DFT results

r²SCAN predicts that CuZnSnO4 (Imma) (at 600 K) has a frequency below which heat is carried (50%) of 61 cm-1 and a frequency below which heat is carried (90%) of 167 cm-1.
r²SCAN gives PtSiSb (P21/c) a mean electron effective mass of 0.37 electron masses.
r2SCAN+U+rVV10 predicts that Fe2IrI8 (Cm) has a mean Bader basin volume (Fe) of 14.9 Å³, a mean Bader basin volume (Ir) of 18.6 Å³ and a mean Bader basin volume (I) of 44.0 Å³.
r2SCAN+rVV10 predicts that amorphous indium zinc oxide (In₀.₈₄Zn₀.₁₆O₁.₄₂) (remark: a learned potential made the glass) has a density of 6.67 g/cm³.